Compound	Space group	Functional	Result
half-Heusler LiCdAs	F-43m	r2SCAN	unit-cell volume 247.4 Å³; number of atoms in the cell 12
rhombohedral SnCa2SrS4	#166	r2SCAN	volume of the unit cell (hexagonal axes) 594.5 Å³; number of atoms in the cell 24